{"formula": "MnCuKF₆", "sg": "I4̄m2, No. 119", "xc": "r2SCAN", "unit cell volume (Z = 2) [Å³]": 248.2, "volume per atom [Å³]": 13.79}
{"formula": "MoCoSe₄", "sg": "P2/c, No. 13", "xc": "PET-OMat-S (machine-learned potential)", "unit cell volume [Å³]": 224.9, "number of atoms in the cell": 12, "volume per atom [Å³]": 18.74}
{"formula": "NiSiP₄", "sg": "P2₁/c, No. 14", "xc": "r2SCAN", "unit cell volume (12 atoms) [Å³]": 174.4}
{"formula": "tetragonal zircon VBiO₄", "sg": "I4₁/amd, No. 141", "xc": "PBE+U", "unit cell volume (24 atoms) [Å³]": 365.0}
{"formula": "Mg₂GdP₂", "sg": "P3̄m1, No. 164", "xc": "r2SCAN", "unit cell volume (Z = 1) [Å³]": 103.8, "volume per atom [Å³]": 20.77}
{"formula": "AgTl₃Na₂Cl₆", "sg": "C2/m, No. 12", "xc": "r²SCAN+rVV10", "unit cell volume (24 atoms) [Å³]": 625.0, "volume per atom [Å³]": 26.04}
{"formula": "GaIn₃Tl₂I₆", "sg": "C2/m, No. 12", "xc": "r²SCAN+rVV10", "unit cell volume [Å³]": 962.6, "number of formula units Z": 2}
{"formula": "HgCd₃Se₂S₂", "sg": "Amm2, No. 38", "xc": "r2SCAN", "unit cell volume [Å³]": 437.1, "number of atoms in the cell": 16, "volume per atom [Å³]": 27.32}
{"formula": "WTlRbBr₆", "sg": "P3̄1c, No. 163", "xc": "r²SCAN+U+rVV10", "unit cell volume [Å³]": 661.5, "number of formula units Z": 2}
{"formula": "Al₈Fe₄Er", "sg": "I4/mmm, No. 139", "xc": "r2SCAN", "unit cell volume (Z = 2) [Å³]": 376.5}
{"formula": "YAuGa", "sg": "Imm2", "xc": "r2SCAN", "unit cell volume (Z = 4) [Å³]": 247.0}
{"formula": "Zn₂HgMgSe₄", "sg": "I4̄, No. 82", "xc": "r²SCAN+rVV10", "unit cell volume [Å³]": 396.6, "number of formula units Z": 2}
{"formula": "Be₅Te₄Se", "sg": "I4̄m2, No. 119", "xc": "r²SCAN+rVV10", "unit cell volume (20 atoms) [Å³]": 425.6}
{"formula": "Rh₂BaP₄", "sg": "Fddd, No. 70", "xc": "r2SCAN", "unit cell volume [Å³]": 1051, "number of atoms in the cell": 56}
{"formula": "AsS₂", "sg": "P2₁, No. 4", "xc": "PET-OMat-S+D3(BJ) (machine-learned potential)", "unit cell volume [Å³]": 509.4, "number of formula units Z": 8}
{"formula": "WRuIrCo", "sg": "Pmmm", "xc": "RPBE", "unit cell volume [Å³]": 55.45, "number of formula units Z": 1}
{"formula": "NiGeSb", "sg": "R3̄m, No. 166", "xc": "PET-OMat-S (machine-learned potential)", "unit cell volume (hexagonal axes, Z = 6) [Å³]": 360.3, "volume per atom [Å³]": 20.02}
{"formula": "Cd2Zn5O7", "sg": "R3m", "xc": "MACE-MPA-0 (machine-learned potential)", "unit cell volume (hexagonal axes, 42 atoms) [Å³]": 571.8}
{"formula": "Nb₂PtS₄Se₂", "sg": "C2/m, No. 12", "xc": "BEEF-vdW", "unit cell volume [Å³]": 399.5, "number of formula units Z": 2}
{"formula": "LuCsSe₂", "sg": "P3̄m1, No. 164", "xc": "MS0", "unit cell volume (Z = 1) [Å³]": 127.2}
{"formula": "Mn₃MoAs₃", "sg": "P1̄, No. 2", "xc": "r²SCAN+rVV10", "unit cell volume (56 atoms) [Å³]": 934.6}
{"formula": "GaZn₂CuTe₄", "sg": "I4̄, No. 82", "xc": "r²SCAN+rVV10", "unit cell volume [Å³]": 439.8, "number of atoms in the cell": 16}
{"formula": "NiAsS", "sg": "Immm", "xc": "PBEsol", "unit cell volume [Å³]": 198.3, "number of formula units Z": 4}
{"formula": "HgGeNAs", "sg": "P3m1", "xc": "LDA", "unit cell volume (4 atoms) [Å³]": 76.35, "volume per atom [Å³]": 19.09}